Q: What does HSE give for NiCr2V3(PO4)6 (P1)?
A: The theoretical Eg^dir is 1.79 eV.

Q: What does HSE06+D3 give for Cd₂GeS₄ (I4̄, tetragonal)?
A: The theoretical Eg^dir is 2.90 eV, the theoretical Eg (with SOC) is 2.87 eV, the density ρ is 4.46 g cm⁻³ and the ΔE vs. competing phases is 5 meV atom⁻¹.

Q: What does HSE give for Pr₂SbO₅F (P2₁/c, monoclinic) (remark: 4f levels left out)?
A: The theoretical Eg^dir is 5.66 eV, the theoretical Eg (with SOC) is 5.59 eV and the theoretical direct band gap with SOC is 5.66 eV.

Task: estimate the HSE result for zircon-type ErAsO₄ (remark: 4f levels left out).
Answer: theoretical Eg^dir 6.06 eV

Q: What does r2SCAN+rVV10 give for Na2BaBr4 (Cmcm)?
A: The theoretical Eg^dir is 4.77 eV.

Q: What does HSE give for Cu₂TlRbGe₂S₆ (P4cc, tetragonal)?
A: The theoretical Eg^dir is 2.89 eV, the density ρ is 4.01 g cm⁻³ and the ΔE vs. competing phases is 37 meV atom⁻¹.

Q: What does r2SCAN+rVV10 give for CuGd₂RbSe₄ (Cmcm, orthorhombic)?
A: The theoretical Eg^dir is 1.21 eV.

Task: estimate the HSE result for Zn₃Rb₂SiP₄ (C222, orthorhombic).
Answer: theoretical Eg^dir 1.40 eV and theoretical Eg (with SOC) 1.40 eV

Q: What does r2SCAN+U give for VGdF₆ (Fm3̄m, cubic)?
A: The theoretical Eg^dir is 1.89 eV.

Task: estimate the HSE result for Cd₃C₂O₆ (R3̄c, rhombohedral).
Answer: theoretical Eg^dir 4.06 eV, theoretical Eg (with SOC) 4.05 eV, density ρ 4.55 g cm⁻³ and ΔE vs. competing phases 172 meV atom⁻¹

Q: What does HSE give for TiMnSm₂O₆ (P2₁/c, monoclinic) (remark: 4f levels left out)?
A: The theoretical Eg^dir is 3.15 eV.

Q: What does HSE give for Tl3Sm2TbS6 (C2/m) (remark: 4f levels left out)?
A: The theoretical Eg^dir is 2.66 eV, the theoretical Eg (with SOC) is 2.20 eV and the theoretical direct band gap with SOC is 2.47 eV.

Task: estimate the r²SCAN result for YScAs₂O₈ (I4̄m2, tetragonal).
Answer: theoretical Eg^dir 4.65 eV

Task: estimate the HSE result for vanadyl difluoride (Cc, monoclinic).
Answer: theoretical Eg^dir 3.73 eV

Task: estimate the HSE result for CuZn2AlSe4 (Pmn21).
Answer: theoretical Eg^dir 2.34 eV

Task: estimate the r2SCANh result for sodium tetrahydrogallate (I4₁/amd, tetragonal).
Answer: theoretical Eg^dir 5.51 eV, density ρ 2.07 g cm⁻³ and ΔE vs. competing phases 8 meV atom⁻¹

Task: estimate the HSE result for C₁₀H₁₄O₃ (P2₁, monoclinic).
Answer: theoretical Eg^dir 4.60 eV and theoretical Eg (with SOC) 4.60 eV

Q: What does HSE give for InAlSe3 (P61)?
A: The theoretical Eg^dir is 2.72 eV and the theoretical Eg (with SOC) is 2.58 eV.

Task: estimate the HSE result for Cs2NaCuF6 (Fm-3m).
Answer: theoretical Eg^dir 4.12 eV

Q: What does HSE give for titanium(III) chloride (P1̄, triclinic)?
A: The theoretical Eg^dir is 2.66 eV.

Task: estimate the r²SCAN result for Ca₃C₃I₂ (Cmcm, orthorhombic).
Answer: theoretical Eg^dir 1.45 eV and theoretical Eg (with SOC) 1.44 eV

Task: estimate the HSE result for CrRb₂F₅ (Pnma, orthorhombic).
Answer: theoretical Eg^dir 5.81 eV

Q: What does HSE give for SnRaNa₂S₄ (I4̄2m, tetragonal)?
A: The theoretical Eg^dir is 3.52 eV, the theoretical Eg (with SOC) is 3.48 eV and the theoretical direct band gap with SOC is 3.48 eV.

Measurements on PbS (Fm-3m) find a smallest direct gap of 0.41 eV (rocksalt, 300 K).
Q: What does HSE give for galena (lead sulphide)?
A: The theoretical Eg^dir is 0.80 eV.

Q: What does HSE give for PuMgRbBr₆ (P3̄1c, trigonal)?
A: The theoretical Eg^dir is 3.45 eV.

Q: What does HSE give for V₃Na₂F₈ (C2/m, monoclinic)?
A: The theoretical Eg^dir is 3.50 eV.

In experiments on CuN3 (I41/a), the band gap is 4.17 eV.
Q: What does HSE give for cuprous azide (I4₁/amd, tetragonal)?
A: The theoretical Eg^dir is 2.04 eV.

Task: estimate the HSE result for CdGe₂O₅ (Cmcm, orthorhombic).
Answer: theoretical Eg^dir 3.61 eV, theoretical Eg (with SOC) 3.20 eV, density ρ 5.96 g cm⁻³ and ΔE vs. competing phases 116 meV atom⁻¹

Q: What does HSE give for NpCsSe₂F (P2₁/m, monoclinic)?
A: The theoretical Eg^dir is 2.16 eV.

Q: What does HSE give for In2Te2Se (I41md)?
A: The theoretical Eg^dir is 1.91 eV, the theoretical Eg (with SOC) is 1.75 eV and the theoretical direct band gap with SOC is 1.75 eV.

Q: What does HSE give for SrBaCl₄ (R3̄m, rhombohedral)?
A: The theoretical Eg^dir is 6.77 eV and the theoretical Eg (with SOC) is 6.71 eV.

Task: estimate the HSE result for MgFeCrO4 (Imma).
Answer: theoretical Eg^dir 2.73 eV, density ρ 4.42 g cm⁻³ and ΔE vs. competing phases 21 meV atom⁻¹